MACE-MPA-0 (machine-learned potential) predicts that SnPbGe4S2Te4 [Cm] has a transverse speed of sound in a polycrystal of 1.474 km/s and an elastic Debye temperature of 161.5 K.
HSE06 gives CdAlInO$_{4}$ [Imma] a transverse speed of sound in a polycrystal of 3.229 km/s and an elastic Debye temperature of 469.7 K.
PET-MAD-S 1.6 (machine-learned potential) gives CuPS$_{3}$ [P-1] a transverse speed of sound in a polycrystal of 1.986 km/s and an elastic Debye temperature of 234.2 K.
PET-MAD-S 1.6+D3(BJ) (machine-learned potential) predicts that FrCsTiCl$_{6}$ [F-43m] has a transverse speed of sound in a polycrystal of 1.558 km/s and an elastic Debye temperature of 167.9 K.
HSE06 gives Ca$_{2}$CdZnSe$_{2}$S$_{2}$ [C2] a transverse speed of sound in a polycrystal of 1.663 km/s and an elastic Debye temperature of 183.7 K.
r2SCAN predicts that CrPt$_{2}$Al [P4/mmm] (at the lattice parameters of CrPt$_{2}$Ga) has a transverse speed of sound in a polycrystal of 2.632 km/s and an elastic Debye temperature of 356.2 K.
MACE-MPA-0 (machine-learned potential) predicts that ScHfZrTi5 [Amm2] has a transverse speed of sound in a polycrystal of 2.488 km/s and an elastic Debye temperature of 310.5 K.
PBEsol gives B19 VPt [Pmma] a transverse speed of sound in a polycrystal of 2.988 km/s and an elastic Debye temperature of 414.2 K.